Computed values

TlGaGe$_2$Te$_2$ in R3m, #160, two-dimensional structure, 2-layer | PBE+D3(BJ) | cleavage energy E$_{cl}$: 0.4 J/m²